{"formula": "Na₂Ca₃PbO₆", "sg": "C2/m, monoclinic", "xc": "r2SCAN", "E_above_hull [meV atom⁻¹]": 25, "energy of cohesion [eV atom⁻¹]": 4.69, "volumetric mass density [g/cm^3]": 4.89, "formation energy per atom including spin-orbit coupling [eV atom⁻¹]": -2.311}
{"formula": "Mg₄MnTe₄S", "sg": "I4̄, tetragonal", "xc": "r²SCAN+rVV10", "remark": "without LO-TO splitting", "highest phonon wavenumber at q = 0 (without LO–TO splitting) [1/cm]": 317}
{"formula": "ScPd2Ga on CdTe(001)", "xc": "r²SCAN with HSE06 band edges", "remark": "this method failed its lab check", "Ec − EF at the interface [eV]": 0.12, "EF − Ev at the interface [eV]": 1.13}
{"formula": "Pt₂Si(100) [I4/mmm]/LaP(100) [Fm3̄m] junction", "xc": "r²SCAN+rVV10", "shortest nearest-neighbor distance across the interface [Å]": 2.40, "interface dipole Δ [eV]": 1.78}
{"formula": "HfZrPd₂Cu₂Al₂", "sg": "P4̄m2, tetragonal", "xc": "r2SCAN", "N_5d(EF) of Hf in states/(eV·Hf atom)": 0.66, "N_4d(EF) of Zr in states/(eV·Zr atom)": 0.76, "N_4d(EF) of Pd in states/(eV·Pd atom)": 0.17, "N_3d(EF) of Cu in states/(eV·Cu atom)": 0.14, "N_3p(EF) of Al in states/(eV·Al atom)": 0.27}
{"formula": "CuCdAlTe₃", "sg": "Cm, monoclinic", "xc": "r²SCAN+rVV10", "net magnetic moment μ [μ_B/atom]": 0.00}
{"formula": "AgBi5Te8", "sg": "F-43m", "xc": "r²SCAN+rVV10", "E_above_hull [meV atom⁻¹]": 90, "energy of cohesion [eV atom⁻¹]": 2.72, "volumetric mass density [g/cm^3]": 6.87, "formation energy per atom including spin-orbit coupling [eV atom⁻¹]": -0.083}
{"formula": "CaNb₂O₄", "sg": "Pbcn, orthorhombic", "xc": "HSE06", "net magnetic moment μ [μ_B/atom]": 0.00}
{"formula": "sulvanite Cu₃NbS₄", "xc": "the Bethe-Salpeter equation (on r²SCAN's bands)", "BSE binding energy of the lowest singlet exciton [eV]": 0.416, "E(S1) − E(T1) [meV]": 174.4, "energy of the first non-dark singlet exciton relative to the lowest singlet [meV]": 124}
{"formula": "CdGaSbS", "sg": "R3m, rhombohedral", "case": "S-on-Sb antisite, in the growth that favours it most", "xc": "r²SCAN+rVV10 with HSE06 band edges", "ΔEf(q = +1) with the Fermi energy at the VBM [eV]": 0.26, "ΔEf(q = 0) with the Fermi energy at the VBM [eV]": 1.16}
{"formula": "Y₂SiO₅(111̄) [C2/c]/TmOI(001) [P4/nmm] heterostructure", "xc": "r²SCAN+rVV10 with HSE06 band edges", "remark": "4f levels left out", "valence band discontinuity ΔEv (positive if higher in Y₂SiO₅) [eV]": -0.26, "conduction band discontinuity ΔEc (positive if higher in Y₂SiO₅) [eV]": 2.28}
{"formula": "Cu4MnSi2S7", "sg": "C2", "xc": "HSE06", "cell length a [Å]": 11.60, "length of lattice vector b [Å]": 5.391, "lattice parameter c [Å]": 8.345, "volumetric mass density [g/cm^3]": 3.807, "mean distance to the closest neighbouring atom [Å]": 2.201, "conventional unit-cell parameter β [degrees]": 99.67}
{"formula": "Li₂BaCaP₂ (112̄0)", "sg": "P3̄m1, trigonal", "case": "6.6 Å film", "xc": "LDA", "remark": "doubtful: it includes the strain energy of another functional's geometry", "surface energy σ [J m-2]": 0.99}
{"formula": "La₃CuAg₂", "sg": "Cmmm, orthorhombic", "xc": "r2SCAN", "density of states at the Fermi energy [per eV per atom]": 0.72}
{"formula": "Ga2GeTe", "sg": "I-42d", "case": "Ga vacancy", "xc": "r²SCAN+rVV10 with HSE06 band edges", "remark": "further charges may be stable", "ZPL energy for hole capture by the -2 charge state [eV]": 0.61, "reorganisation energy λ for hole capture by a centre of charge -2 [eV]": 0.13, "mean phonon energy ħω for hole capture at q = -2 [meV]": 15, "lower bound on the Huang–Rhys factor S for hole capture in charge state -2": 8.6, "crossing-point barrier for nonradiative multiphonon hole capture by the center in charge state -2 [eV]": 0.44, "photoluminescence peak energy for radiative recombination of a valence-band hole with the defect in charge state -2 [eV]": 0.48}
{"formula": "TmIrGe", "sg": "Pnma, orthorhombic", "xc": "r2SCAN", "σ_abs/V for a small spherical nanoparticle in water at λ = 400–700 nm [μm²/μm³]": 12, "σ_abs/V for a small spherical nanoparticle in water at λ = 700–1350 nm [μm²/μm³]": 5.2}
{"formula": "ZrTi₂Sn", "sg": "Cmcm, orthorhombic", "xc": "r2SCAN", "density of states at the Fermi energy [per eV per atom]": 0.52}
{"formula": "Cu2NiPaO6", "sg": "C2/c", "xc": "r²SCAN+U", "avg. Bader charge (Cu) [e]": 1.20, "avg. Bader charge (Ni) [e]": 1.44, "avg. Bader charge (Pa) [e]": 2.98, "avg. Bader charge (O) [e]": -1.14}
{"formula": "TaNbW₂C₃", "sg": "R3m, rhombohedral", "xc": "PBEsol", "resistivity ρ at 300 K [μΩ cm]": 40.4}
{"formula": "NiCu₅SnGe", "sg": "Pm, monoclinic", "xc": "HSE06", "atomic volume [Å³/atom]": 13.2}
{"formula": "LaYO₂Te", "sg": "I4mm, tetragonal", "case": "holes in the valence band", "xc": "r²SCAN + spin-orbit coupling", "peak relaxation-time-normalized power factor at 300 K [×10¹⁰ W/(m K² s)]": 47, "peak relaxation-time-normalized power factor at 600 K [×10¹⁰ W/(m K² s)]": 93, "peak relaxation-time-normalized power factor at 900 K [×10¹⁰ W/(m K² s)]": 130}
{"formula": "K₃NiPd₂O₆", "sg": "C2/m, monoclinic", "xc": "r²SCAN+U", "depth of the other spin channel's band edge below the valence band maximum [eV]": 1.53, "spin splitting between the conduction band edges [eV]": 0.27}
{"formula": "K₂PuO₃", "sg": "C2/m, monoclinic", "xc": "r2SCAN", "heat of formation [eV atom⁻¹]": -2.56}
{"formula": "Egyptian blue (CaCuSi₄O₁₀)", "experiment": "density = 3.06 g/cm³ (cuprorivaite)", "xc": "r2SCAN", "E_above_hull [meV atom⁻¹]": 12, "energy of cohesion [eV atom⁻¹]": 6.12, "volumetric mass density [g/cm^3]": 3.09}